Crystal; Space group; System; Method; Remark; Result; experiment
Ge4 S6 Si1; Cc; -; r2SCAN+rVV10; -; "energy above hull (E_hull) 123 meV atom⁻¹; E_coh 3.89 eV atom⁻¹; volumetric mass density 3.26 g cm⁻³"; -
Al1 Ba2 Te4; P21/m; -; HSE06 + spin-orbit coupling; -; "Seebeck coefficient S (undoped, DOS scattering, 300 K) 0 uV/K; Seebeck coefficient S (undoped, DOS scattering, 600 K) 1 uV/K; Seebeck coefficient S (undoped, DOS scattering, 900 K) -1 uV/K"; -
FeB (iron monoboride); Cmcm; -; DFT (PBEsol); -; net spin moment 0.56 Bohr magnetons per atom; FeB (FeB type, Pnma): saturation moment per atom = 0.56 μB (bulk magnetic measurements)
ReO3 on 4H-SiC(000-1); -; -; r2SCAN with HSE06 band edges; this method failed its lab check; "electron injection barrier 0.30 eV; hole injection barrier 2.84 eV"; -
FeCoNiPt; Pmmm; -; r2SCAN meta-GGA; -; "unscreened Drude plasma frequency ħω_p 6.23 eV; lowest bare plasma energy over all polarisations 6.04 eV; plasmonic FOM (−Re ε/Im ε) at 633 nm 0.17; solar absorptivity of the opaque material 35 %; luminous transmittance of a 10 nm thick film 14 %; width of the energy range where the principal components of Re ε differ in sign 0.00 eV"; -
HfZr3Sb2P2; P3m1; S substituting for P (next to 3 Hf and 3 Zr), 1 in 8; PET-OMAD-S (machine-learned potential); -; ΔE_sub -0.09 eV; -
O12 Ti6 V1(0001) surface; R-3; -; r2SCAN meta-GGA; -; specific surface energy 0.99 J/m^2; -
PtGe13Si17P; Pm; -; r2SCAN meta-GGA; -; heat of formation -0.01 eV atom⁻¹; -